Computed values

DFT-r2SCAN gives Mg3Pd2PtZn3 in P-62m an electronic DOS at the Fermi energy of 0.35 per eV per atom.
DFT-r2SCAN predicts that Ni3Mo on an a-Al2O3 substrate (remark: a learned potential made the glass) has a vacuum WF of the gate electrode with the dielectric removed of 4.437 eV and an unrelaxed W_sep of 1.521 J m-2.
DFT-r2SCAN gives CrMnGa in I4mm a reflection dip wavelength λ_dip of 440 nm and a reflectance at the dip minimum of 45 %.
r²SCAN+rVV10 with HSE06 band edges predicts that Fm-3m LiBr(100) on I-42d CuInS2(110), fit 2 has a valence band offset (film relative to the substrate) of -1.78 eV and a conduction band offset (film relative to the substrate) of 3.17 eV.
r²SCAN+rVV10 predicts that Fr3ScO3 in C2/m has a Sc–O nearest-neighbor distance of 1.96 angstrom and a Fr–O nearest-neighbor distance of 2.91 angstrom.
DFT-PBEsol predicts that PbSrTi2O6 in P4/mmm (P = 6 GPa) has an electron effective mass of 0.59 m₀.
r²SCAN+rVV10 predicts that Sb2S in P-3m1 has a N_5s(E_F) of Sb in states/(eV·Sb atom) of 0.005, a N_5p(E_F) of Sb in states/(eV·Sb atom) of 0.045 and a N_3p(E_F) of S in states/(eV·S atom) of 0.011.
DFT-r2SCAN predicts that Pt3Sn in Fm-3m has a density of states within about 0.2 eV of the Fermi energy of 0.427 states/eV per atom and an average Fermi velocity of 8.430 10⁵ m/s.
DFT-r2SCAN gives SrAuSnPb in Amm2 ((1+1) SL) an average distance between Pb and its 3 nearest neighbours of 2.862 angstrom.
DFT-PBEsol predicts that Na2CdGeTe2Se2 in C2 (remark: doubtful) has a static ε_r of 14.9.
DFT-r2SCAN gives the Ge/Si0.25Ge0.75(001) heterojunction with an interfacial Ge or Si atom replaced by Te (0.79×10¹⁴ atoms/cm²) (remark: the alloy is an ordered stand-in) an E(solute at interface) − E(solute in bulk Si0.25Ge0.75) of 0.05 eV and a segregation energy from bulk Ge of 0.00 eV.
DFT-r2SCAN predicts that Y3Ni2Zn in P4/mmm has a hyperbolic bandwidth of 0.00 eV and a mean ε2 over 800–2500 nm (interband only, no Drude term) of 31.